Compound  Symmetry  System  Theory  Remark  Surface energy [J/m2]
Cs3Sc(BO3)2  P21  (102) surface  r²SCAN  -  0.3
Mg4 Se5 Zn1(310) slab  I-4  -  r2SCAN+rVV10  -  0.7
MnIr5Al4  P4/mmm  (110) surface, ending in MnIr5Al4 over MnIr5Al4  r²SCAN  -  2.3
As4 Ga4 Hg1 Se1(11-23) slab  R3m  -  r2SCAN+rVV10  -  0.8
Ba2 Cu2 S3(11-2) slab  C2/m  -  r²SCAN  -  0.3
Ge1 Ni3 O8(0001) slab  R-3m  nonmagnetic calculation  r²SCAN  -  2.3
In1 P1 S1 Zn1(11-20) slab  R3m  -  r²SCAN  -  0.5
CdI2-type magnesium iodide(0001) slab  -  I-terminated, with Mg beneath  r2SCAN+rVV10  -  0.1
Sr2Cu2CoO2S2  I4/mmm  (001) surface, ending in half a plane of Cu over S  r²SCAN  -  0.8
Co3 Ge1 Nb2(10-10) slab  P6₃/mmc  film thickness 4.2 Å  r²SCAN  -  2.9
thallium bismuth telluride (TlBiTe₂)  R-3m  (10-17) face  r²SCAN  -  0.2
Ag2 Li1 Mg2(041) slab  Cmcm  -  r²SCAN  -  0.9
yttrium indium oxide (YInO₃)  I2₁2₁2₁  (101) face  r²SCAN  -  1.3
Be19 N12 S1(10-13) slab  P6₃/mmc  -  r²SCAN  may be polar  2.0
Sn3 Ti2(110) slab  Cmce  -  r²SCAN  -  1.1
In1 Mg1 Sc3(001) slab  Cmcm  film thickness 7.0 Å  PBEsol  -  1.2
I4 In3 Sc3 Te4(0001) slab  R3m  -  r2SCAN+rVV10  -  0.2
B2 Ge1 O8 Sm2(100) slab  Pbcn  -  r²SCAN  -  1.1
Cd2 Cu1 In1 S4(111) slab  I-42m  -  PBEsol  may be polar  0.6
c-zirconium(IV) nitride(110) slab  -  -  r²SCAN  -  2.2
La6 Mo1 O12(0001) slab  R-3  terminated by 3 O, with 3 O and 3 La beneath  r²SCAN  -  0.7
BiRuO4  C2  (001) surface  r2SCAN+rVV10  may be polar  0.9
F7 Sb2(101) slab  P2₁/m  F-terminated, with 3 F beneath  r2SCAN+rVV10  -  0.2
aurous sulfide (Au₂S)  Pn-3m  (211) face  r²SCAN  -  0.6